Calculated properties

| Formula | Space group | System | Theory | Remark | Result |
|---|---|---|---|---|---|
| C14H16N14Zn | C2/m | - | r2SCAN+rVV10 | - | elastic constant (C11) 26.2 GPa; elastic constant (C12) 23.8 GPa; elastic constant (C13) 13.2 GPa; elastic constant (C22) 46.1 GPa; elastic constant (C23) 12.4 GPa; elastic constant (C33) 31.5 GPa |
| Li2Hg8In3 | Cmmm | - | DFT (r2SCAN) | - | states at Fermi level with spin-orbit coupling 0.35 per eV per atom |
| ScSi4B18C | C2/m | - | DFT (r2SCAN) | - | electrons per atom (filled shells, C 2p) 3.2; band centre from the valence band top (filled shells, C 2p) -3.41 eV |
| Ca6CuZn | I4/mmm | - | DFT (r2SCAN) | - | elastic constant (C11) 39.0 GPa; elastic constant (C12) 18.4 GPa; elastic constant (C13) 15.3 GPa; elastic constant (C33) 40.6 GPa; elastic constant (C44) 14.4 GPa; elastic constant (C66) 19.2 GPa |
| Sc2SeO6 | P321 | - | DFT (r2SCAN) | without LO-TO splitting | top optical phonon 792 cm⁻¹ |
| V3FeRu4 | R-3m | - | DFT (r2SCAN) | - | energy of formation -0.27 eV per atom |
| ordered In0.5Al0.5P | P3m1 | +3% biaxial strain in the (0001) plane, other dimensions held | DFT (LDA) | - | energy relative to the unstrained cell 21.87 meV/atom; mean in-plane stress, positive in tension 5.092 GPa |
| ScGaO3 | P63cm | at 300 K | DFT (r2SCAN) | - | lattice thermal conductivity (a) 13 W/(m K); lattice thermal conductivity (b) 13 W/(m K); lattice thermal conductivity (c) 13 W/(m K) |